crystal; symmetry; case; functional; remark; heat of formation [eV per atom]; measured
SrPd2P4; I4/mmm; -; r²SCAN; -; -0.69; -
KHfF5; C2/c; -; r²SCAN; -; -3.85; -
Sn4Pt2Ni3; No. 156; -; r²SCAN; -; -0.35; -
Sn2BaS5; No. 56; -; r2SCAN+rVV10; -; -1.05; -
AlHf3B8; No. 191; -; PET-OMAD-S (machine-learned potential); -; -0.77; -
Sn6Cs; No. 202; -; r²SCAN; -; 0.04; -
NbLiN2; No. 43; -; r2SCAN+rVV10; -; -1.18; -
ZrMoPd6; P4/mmm; -; r²SCAN; -; -0.42; -
Ba3In2P4; C2/c; -; r2SCAN+rVV10; -; -1.03; -
Sn2Ag2Sr; No. 139; -; r²SCAN; -; -0.38; -
TlLi3P; No. 164; -; r²SCAN; -; -0.53; -
cadmium fluoride (CdF2); No. 194; -; HSE06; -; -2.11; CdF2 (Fm-3m): formation enthalpy = -700.4 kJ/mol (298 K, fluorine bomb calorimetry)
IrSc2Y; No. 62; -; r²SCAN; -; -0.62; -
Li3Ti4O9; Amm2; -; PBEsol; -; -2.83; -
HgSr4S5; No. 12; nonmagnetic calculation; r²SCAN; -; -2.00; -
MgSe2; Pnnm; -; r2SCAN+rVV10; -; -0.96; -
CoBeNa2O4; No. 7; -; r²SCAN; -; -1.79; -
InMg2Te2I3; No. 156; -; r2SCAN+rVV10; -; -0.94; -
ThK4O4; No. 12; -; r²SCAN; -; -2.24; -
GaMg2CaN3; No. 194; -; r²SCAN; -; -0.80; -
In3Sr3N; No. 63; -; r2SCAN+rVV10; -; -0.64; -
CoBe3; P3m1; -; r²SCAN; -; -0.18; -
WHoBa2O6; No. 139; -; r2SCAN+U; -; -3.18; -
ScGa3P4; I-42m; -; r2SCAN+rVV10; -; -0.59; -
Cu6SnGe; Pmm2; -; r²SCAN; -; 0.03; -
sodium aluminum molybdate (NaAlMo2O8); No. 3; -; PW91; doubtful: it includes the strain energy of another functional's geometry; -2.19; -
MoHfCN; No. 156; superlattice with a 1 + 1 repeat; PET-OMAD-S (machine-learned potential); -; -0.61; -
Na4AgVCl8; Cmmm; -; r2SCAN+rVV10; -; -1.80; -
SbBO3; No. 14; -; r²SCAN; -; -1.95; -
V3La5N10; No. 99; -; r²SCAN; -; -1.44; -
monoclinic tantalum ditelluride; No. 12; -; r2SCAN+rVV10; -; -0.43; -
VReB; Cmcm; -; PBE; -; -0.55; -